First-principles data

When Ta₂NbTe₆ (space group C2/m, #12) is calculated with vdW-DF3-opt2, the enthalpy of formation is -0.4 eV atom⁻¹.

We ran r2SCAN+rVV10 on C27H28AsI2PPd (space group P1) and found that its hole effective mass at 3° from the c axis is 2.3 m0 and its hole mass along an axis tilted 22° from [110] is 17 m0.

We ran DFT-r2SCAN on Na₄CmO₄ (space group C2/m, #12) and found that its total magnetic moment is 0.00 μB per formula unit.

We ran DFT-r2SCAN on Pb4Zr3TiO12 (space group I4mm) and found that its bandgap pressure coefficient α_P is 4.0 meV/GPa, its calculated slope of E_g versus the natural logarithm of volume is -0.45 eV and its bulk modulus (K) is 113 GPa.